DFT results

compound; symmetry; method; result
La3YP4; Pm-3m; PET-OMAD-S (machine-learned potential); volume of the conventional unit cell (Z = 1) 206.9 Å³
CdCs2Ge3S8; P2_12_12_1; rev-vdW-DF2; volume of the conventional unit cell (56 atoms) 1575 Å³
aluminum gallium magnesium oxide AlGaMgO4; R3m; DFT (PBE); "volume of the conventional unit cell (hexagonal axes, Z = 3) 223.3 Å³; volume per atom 10.63 Å³"
rubidium calcium neptunium oxide Rb2Ca2NpO6; C2/m; r2SCAN+U; "volume of the conventional unit cell 401.9 Å³; number of atoms in the cell 22"
K2Ca2SbBi; P4mm; CAM-B3LYP; volume of the conventional unit cell (6 atoms) 239.1 Å³
CrP2 (chromium diphosphide); P6_3/mmc; mBEEF; "volume of the conventional unit cell 85.08 Å³; number of formula units Z 2; volume per atom 14.18 Å³"
Pt2Si (diplatinum silicide); Fm-3m; MACE-MPA-0 (machine-learned potential); "volume of the conventional unit cell 187.4 Å³; number of formula units Z 4; volume per atom 15.61 Å³"
Ga2PSb; P-4m2; SevenNet-l3i5 (machine-learned potential); "volume of the conventional unit cell 99.74 Å³; number of formula units Z 1; volume per atom 24.94 Å³"
intermetallic La8RhAg2; C2/m; r2SCAN meta-GGA; volume of the conventional unit cell (22 atoms) 679.8 Å³
chalcopyrite copper aluminum selenide; -; PBE+D3(BJ); volume of the conventional unit cell (16 atoms) 343.7 Å³
face-centered cubic metallic silver; -; DFT (PBEsol); volume of the conventional unit cell (4 atoms) 66.58 Å³
niobium vanadium molybdenum silicide NbV3Mo2Si4; Amm2; PET-MAD-S 1.6 (machine-learned potential); volume of the conventional unit cell (20 atoms) 280.3 Å³
2H-VSe2; P63/mmc; r2SCAN+rVV10; "volume of the conventional unit cell (Z = 2) 123.7 Å³; volume per atom 20.62 Å³"
ordered Sn0.25Ge0.75; P-4m2; DFT-LDA; "volume of the conventional unit cell 101.4 Å³; number of atoms in the cell 4; volume per atom 25.35 Å³"
indium gallium arsenide In5GaAs6; P-4m2; DFT (PBEsol); "volume of the conventional unit cell 327.7 Å³; number of formula units Z 1"
AlCuSTe; Cc; PET-OMAD-S+D3(BJ) (machine-learned potential); "volume of the conventional unit cell 340.9 Å³; number of atoms in the cell 16"
luberoite (Pt5Se4); -; BEEF-vdW; "volume of the conventional unit cell 355.0 Å³; number of formula units Z 2; volume per atom 19.72 Å³"
SiO2 (silicon(IV) oxide); I4_1/amd; DFT-LDA; "volume of the conventional unit cell 101.1 Å³; number of atoms in the cell 12; volume per atom 8.425 Å³"
lutetium iron silicide LuFe2Si2; I4/mmm; PET-OMat-S (machine-learned potential); "volume of the conventional unit cell 144.5 Å³; number of formula units Z 2; volume per atom 14.45 Å³"
CaSO4 (anhydrous calcium sulfate); Pmn2_1; SevenNet-l3i5 (machine-learned potential); "volume of the conventional unit cell 163.8 Å³; number of atoms in the cell 12"
lithium lanthanum titanium oxide LiLaTi2O6; P4/mmm; MACE-MPA-0 (machine-learned potential); "volume of the conventional unit cell (10 atoms) 118.6 Å³; volume per atom 11.86 Å³"
intermetallic MoSn2; P6_222; MACE-MPA-0 (machine-learned potential); "volume of the conventional unit cell 176.8 Å³; number of formula units Z 3"
lanthanum gallium indium oxide La2Ga2In2O; I4/mmm; HSE06 hybrid DFT; "volume of the conventional unit cell 344.1 Å³; number of formula units Z 2"
titanium indium nitride TiInN2; C2/m; DFT (PBE); "volume of the conventional unit cell 184.4 Å³; number of formula units Z 4"